Y<sub>2</sub>O<sub>4</sub> in C2/m, No. 12 / HSE06 / lattice thermal conductivity along a at 300 K by the Boltzmann equation in HSE06 17.56 W/(m K) / lattice thermal conductivity along b at 300 K by the Boltzmann equation in HSE06 17.84 W/(m K) / lattice thermal conductivity along c at 300 K by the Boltzmann equation in HSE06 15.27 W/(m K) / free path beyond which half of the heat is carried at 300 K by the Boltzmann equation in HSE06 43.4 nm / mean lattice thermal conductivity with one isotope of each element at 300 K by the Boltzmann equation in HSE06 16.95 W/(m K) / share of the heat-carrying phonons' scattering that is by four-phonon collisions at 300 K by the Boltzmann equation in HSE06 3.3 %